At the HSE06+BSE level, tetragonal LuPO4 (lutetium phosphate) in P4/nbm (remark: doubtful) shows an exciton binding energy (lowest direct state) of 1.515 eV, an optical gap (lowest bright exciton) of 5.395 eV and a refractive index at 589 nm including excitonic effects of 1.892. Experimentally, LuPO4 (I41/amd) has a refractive index of 1.855 (at 589 nm, along c).
At the r2SCAN+rVV10 level, SrRuO3(010) (Pnma)/MoN(10-10) (P6_3mc) shows an ideal work of separation of 3.37 J/m² and a shortest distance across the interface of 1.92 Å.
According to r2SCAN+U, orthorhombic F1 Mo2 O3 in Cmcm has a formation energy from the elements of -2.14 eV atom⁻¹.
At the r2SCAN+U level, trigonal Ac1 Ga1 Np1 O6 in P312 shows an abs(m_spin) on Np (SOC) of 0.99 Bohr magnetons and a total spin magnetic moment with spin-orbit coupling of 0.95 μB per formula unit.
According to r2SCAN+rVV10 with HSE06 band edges, P63/mmc Ho(10-11) on P213 RuGe(100) (remark: this method failed a lab check: a barrier's change between two metals on one substrate; 4f levels left out) has an n-type barrier height of 0.328 eV and a p-type barrier height of 0.222 eV.
According to r²SCAN, a-Ga0.8La0.2O1.09N0.27 deposited on GaN (remark: a learned potential made the glass) has a mass density of the insulator of 5.252 g/cm3 and an optical dielectric constant of the insulator of 3.920.
At the rVV10 level, trigonal In2 Pb2 S1 Te4 in P-3m1 shows a K0 of 35 GPa.
At the HSE level, CdZn4S2Se3 in Imm2 shows a mean atomic volume of 22.9 Å3/atom.
According to r²SCAN, cubic Al1 Fe1 Ir1 Nb1 in F-43m has a density of states at the Fermi level with spin-orbit coupling of 0.31 per eV per atom and an E_coh with spin-orbit coupling of 5.80 eV atom⁻¹.
According to OFR2, Co3Ga in Pm-3m (+1% biaxial strain in the (001) plane) has a net magnetic moment μ of 1.03 Bohr magnetons per atom.
According to r²SCAN, cubic Nb1 Ni4 Rh1 in F-43m has a net magnetic moment μ of 0.30 Bohr magnetons per atom.
According to r2SCAN+rVV10, trigonal Cl6 Ga1 K1 Pa1 in P-31c has an abs(m_spin) on Pa (SOC) of 0.86 Bohr magnetons and a total spin magnetic moment with spin-orbit coupling of 0.93 μB per formula unit.